{"formula": "Br5KPb2", "sg": "#140", "case": "holes", "xc": "HSE06 + spin-orbit coupling", "thermopower S with 1e+18 carriers/cm³ at 600 K [μV/K]": 766, "thermopower S with 1e+19 carriers/cm³ at 600 K [μV/K]": 568, "thermopower S with 1e+20 carriers/cm³ at 600 K [μV/K]": 370, "thermopower S with 1e+21 carriers/cm³ at 600 K [μV/K]": 171}